First-principles data

Q: What does r2SCAN give for AgSnNb2S4 [P-3m1]?
A: The E above hull is 21 meV atom⁻¹, the E_coh per atom is 4.82 eV per atom, the D(E_F) is 0.22 per eV per atom, the unrenormalized Sommerfeld coefficient γ_0 is 4.16 mJ/(mol K²), the mass per unit volume is 5.57 g/cm^3 and the E_form (SOC) is -0.962 eV per atom.

Q: What does r2SCAN give for TiW7 [P4/mmm]?
A: The E above hull is 0.0 meV atom⁻¹, the E_coh per atom is 7.62 eV per atom, the D(E_F) is 0.35 per eV per atom, the unrenormalized Sommerfeld coefficient γ_0 is 6.64 mJ/(mol K²), the mass per unit volume is 17.5 g/cm^3 and the E_form (SOC) is -0.056 eV per atom.

Task: estimate the r2SCAN result for C14 MoBe2.
Answer: E above hull 0.0 meV atom⁻¹, E_coh per atom 4.74 eV per atom, D(E_F) 0.31 per eV per atom, unrenormalized Sommerfeld coefficient γ_0 2.22 mJ/(mol K²) and mass per unit volume 6.09 g/cm^3
In experiments on it, the density is 6.058 g/cm³ (X-ray density).

Task: estimate the r2SCAN result for BaAuAl2 [R-3m].
Answer: E above hull 53 meV atom⁻¹, E_coh per atom 3.68 eV per atom, D(E_F) 0.43 per eV per atom, unrenormalized Sommerfeld coefficient γ_0 4.04 mJ/(mol K²), mass per unit volume 6.17 g/cm^3 and E_form (SOC) -0.544 eV per atom

Q: What does r2SCAN give for VRu2Ir [Ama2]?
A: The E above hull is 26 meV atom⁻¹, the E_coh per atom is 6.39 eV per atom, the D(E_F) is 0.93 per eV per atom, the unrenormalized Sommerfeld coefficient γ_0 is 8.76 mJ/(mol K²), the mass per unit volume is 13.63 g/cm^3 and the E_form (SOC) is -0.292 eV per atom.

Task: estimate the r2SCAN result for Sc2Pd3Au3 [R32].
Answer: E above hull 99 meV atom⁻¹, E_coh per atom 4.55 eV per atom, D(E_F) 0.51 per eV per atom, unrenormalized Sommerfeld coefficient γ_0 9.68 mJ/(mol K²), mass per unit volume 11.97 g/cm^3 and E_form (SOC) -0.731 eV per atom

Q: What does r2SCAN give for Zr3Zn3N [Fd-3m]?
A: The E above hull is 0.0 meV atom⁻¹, the E_coh per atom is 4.60 eV per atom, the D(E_F) is 0.54 per eV per atom, the unrenormalized Sommerfeld coefficient γ_0 is 8.89 mJ/(mol K²) and the mass per unit volume is 7.29 g/cm^3.

Q: What does r2SCAN give for WMo2Al8 [C2/m]?
A: The E above hull is 1 meV atom⁻¹, the E_coh per atom is 4.67 eV per atom, the D(E_F) is 0.05 per eV per atom, the unrenormalized Sommerfeld coefficient γ_0 is 1.2 mJ/(mol K²), the mass per unit volume is 5.99 g/cm^3 and the E_form (SOC) is -0.307 eV per atom.

Task: estimate the r2SCAN result for Y2IrPtSi4 [Amm2].
Answer: E above hull 22 meV atom⁻¹, E_coh per atom 6.00 eV per atom, D(E_F) 0.32 per eV per atom, unrenormalized Sommerfeld coefficient γ_0 6.08 mJ/(mol K²), mass per unit volume 7.82 g/cm^3 and E_form (SOC) -1.031 eV per atom

Q: What does r²SCAN+rVV10 give for Pd2HfTe3 [P2_1/m]?
A: The E above hull is 63 meV atom⁻¹, the E_coh per atom is 4.47 eV per atom, the D(E_F) is 0.63 per eV per atom, the unrenormalized Sommerfeld coefficient γ_0 is 8.82 mJ/(mol K²), the mass per unit volume is 8.41 g/cm^3 and the E_form (SOC) is -0.621 eV per atom.

Task: estimate the r2SCAN result for V4AgGaC2 [P-6m2].
Answer: E above hull 76 meV atom⁻¹, E_coh per atom 5.38 eV per atom, D(E_F) 0.50 per eV per atom, unrenormalized Sommerfeld coefficient γ_0 9.52 mJ/(mol K²) and mass per unit volume 6.93 g/cm^3

Q: What does r²SCAN+rVV10 give for BaVSe3 [Cmc21]?
A: The E above hull is 0.0 meV atom⁻¹, the E_coh per atom is 4.54 eV per atom, the D(E_F) is 0.04 per eV per atom, the unrenormalized Sommerfeld coefficient γ_0 is 0.50 mJ/(mol K²) and the mass per unit volume is 5.64 g/cm^3.

Task: estimate the r2SCAN result for TiNiGa [P6_3/mmc].
Answer: E above hull 29 meV atom⁻¹, E_coh per atom 4.61 eV per atom, D(E_F) 0.47 per eV per atom, unrenormalized Sommerfeld coefficient γ_0 3.36 mJ/(mol K²) and mass per unit volume 7.19 g/cm^3

Task: estimate the r2SCAN result for NaWO3 [Pm-3m].
Answer: E above hull 4 meV atom⁻¹, E_coh per atom 5.80 eV per atom, D(E_F) 0.19 per eV per atom, unrenormalized Sommerfeld coefficient γ_0 2.25 mJ/(mol K²), mass per unit volume 7.27 g/cm^3 and E_form (SOC) -2.283 eV per atom

Q: What does r²SCAN+rVV10 give for CaScTe2 [R-3m]?
A: The E above hull is 64 meV atom⁻¹, the E_coh per atom is 4.44 eV per atom, the D(E_F) is 0.56 per eV per atom, the unrenormalized Sommerfeld coefficient γ_0 is 5.32 mJ/(mol K²), the mass per unit volume is 5.04 g/cm^3 and the E_form (SOC) is -1.571 eV per atom.

Q: What does r2SCAN give for Pt6AuB3 [P1]?
A: The E above hull is 94 meV atom⁻¹, the E_coh per atom is 5.77 eV per atom, the D(E_F) is 0.35 per eV per atom, the unrenormalized Sommerfeld coefficient γ_0 is 8.1 mJ/(mol K²), the mass per unit volume is 16.91 g/cm^3 and the E_form (SOC) is -0.131 eV per atom.

Task: estimate the r2SCAN result for LaRu6Ge3Si [P-6m2].
Answer: E above hull 84 meV atom⁻¹, E_coh per atom 5.70 eV per atom, D(E_F) 0.70 per eV per atom, unrenormalized Sommerfeld coefficient γ_0 18.3 mJ/(mol K²) and mass per unit volume 9.63 g/cm^3

Task: estimate the r2SCAN result for La3PtAg2In3 [P-62m].
Answer: E above hull 51 meV atom⁻¹, E_coh per atom 4.07 eV per atom, D(E_F) 0.67 per eV per atom, unrenormalized Sommerfeld coefficient γ_0 14.13 mJ/(mol K²), mass per unit volume 8.54 g/cm^3 and E_form (SOC) -0.686 eV per atom

Q: What does r2SCAN give for Ca3Pd4Ge4 [Immm]?
A: The E above hull is 27 meV atom⁻¹, the E_coh per atom is 4.25 eV per atom, the D(E_F) is 0.41 per eV per atom, the unrenormalized Sommerfeld coefficient γ_0 is 10.6 mJ/(mol K²) and the mass per unit volume is 6.20 g/cm^3.

Q: What does r2SCAN give for Ba2Pd3Ga2 [C2/m]?
A: The E above hull is 97 meV atom⁻¹, the E_coh per atom is 3.77 eV per atom, the D(E_F) is 0.58 per eV per atom, the unrenormalized Sommerfeld coefficient γ_0 is 9.59 mJ/(mol K²) and the mass per unit volume is 7.26 g/cm^3.

Q: What does r2SCAN give for Fe5Ir [Cmmm]?
A: The E above hull is 7 meV atom⁻¹, the E_coh per atom is 5.19 eV per atom, the D(E_F) is 0.55 per eV per atom, the unrenormalized Sommerfeld coefficient γ_0 is 7.74 mJ/(mol K²), the mass per unit volume is 10.53 g/cm^3 and the E_form (SOC) is -0.113 eV per atom.

Q: What does r2SCAN give for Mg3InGa2 [P4/mmm]?
A: The E above hull is 33 meV atom⁻¹, the E_coh per atom is 2.33 eV per atom, the D(E_F) is 0.34 per eV per atom, the unrenormalized Sommerfeld coefficient γ_0 is 4.74 mJ/(mol K²) and the mass per unit volume is 4.54 g/cm^3.

Task: estimate the r2SCAN result for YRh6P4 [P-6].
Answer: E above hull 47 meV atom⁻¹, E_coh per atom 5.56 eV per atom, D(E_F) 0.39 per eV per atom, unrenormalized Sommerfeld coefficient γ_0 10.1 mJ/(mol K²) and mass per unit volume 8.76 g/cm^3

Task: estimate the r2SCAN result for Fe2Ni [P-3m1].
Answer: E above hull 103 meV atom⁻¹, E_coh per atom 4.64 eV per atom, D(E_F) 0.96 per eV per atom, unrenormalized Sommerfeld coefficient γ_0 6.81 mJ/(mol K²) and mass per unit volume 8.18 g/cm^3

Task: estimate the r2SCAN result for TiPd9Bi2 [P4/mmm].
Answer: E above hull 27 meV atom⁻¹, E_coh per atom 4.20 eV per atom, D(E_F) 0.68 per eV per atom, unrenormalized Sommerfeld coefficient γ_0 19.2 mJ/(mol K²), mass per unit volume 11.99 g/cm^3 and E_form (SOC) -0.323 eV per atom

Q: What does r2SCAN give for PdCu9Au2 [P4/mmm]?
A: The E above hull is 0.0 meV atom⁻¹, the E_coh per atom is 3.90 eV per atom, the D(E_F) is 0.22 per eV per atom, the unrenormalized Sommerfeld coefficient γ_0 is 6.1 mJ/(mol K²), the mass per unit volume is 11.6 g/cm^3 and the E_form (SOC) is -0.075 eV per atom.

Q: What does r2SCAN give for Pd8Si [I4/mmm]?
A: The E above hull is 83 meV atom⁻¹, the E_coh per atom is 4.36 eV per atom, the D(E_F) is 1.11 per eV per atom, the unrenormalized Sommerfeld coefficient γ_0 is 23.67 mJ/(mol K²) and the mass per unit volume is 11.16 g/cm^3.

Task: estimate the r2SCAN result for TaCuSi [Imma].
Answer: E above hull 33 meV atom⁻¹, E_coh per atom 5.91 eV per atom, D(E_F) 0.12 per eV per atom, unrenormalized Sommerfeld coefficient γ_0 0.87 mJ/(mol K²), mass per unit volume 11.3 g/cm^3 and E_form (SOC) -0.402 eV per atom

Q: What does r2SCAN give for La3Pt4Ga2 [C2/m]?
A: The E above hull is 18 meV atom⁻¹, the E_coh per atom is 5.62 eV per atom, the D(E_F) is 0.79 per eV per atom, the unrenormalized Sommerfeld coefficient γ_0 is 16.65 mJ/(mol K²), the mass per unit volume is 11.13 g/cm^3 and the E_form (SOC) is -1.123 eV per atom.

Q: What does r2SCAN give for La12Al5Sn [Immm]?
A: The E above hull is 64 meV atom⁻¹, the E_coh per atom is 4.13 eV per atom, the D(E_F) is 0.86 per eV per atom, the unrenormalized Sommerfeld coefficient γ_0 is 36.5 mJ/(mol K²), the mass per unit volume is 5.39 g/cm^3 and the E_form (SOC) is -0.335 eV per atom.

Q: What does r2SCAN give for Y2CrC2 [C2/m]?
A: The E above hull is 49 meV atom⁻¹, the E_coh per atom is 5.73 eV per atom, the D(E_F) is 0.43 per eV per atom, the unrenormalized Sommerfeld coefficient γ_0 is 5.05 mJ/(mol K²) and the mass per unit volume is 5.16 g/cm^3.

Q: What does r2SCAN give for La3Cu4Ga7 [C2/m]?
A: The E above hull is 93 meV atom⁻¹, the E_coh per atom is 3.86 eV per atom, the D(E_F) is 0.47 per eV per atom, the unrenormalized Sommerfeld coefficient γ_0 is 15.4 mJ/(mol K²) and the mass per unit volume is 7.26 g/cm^3.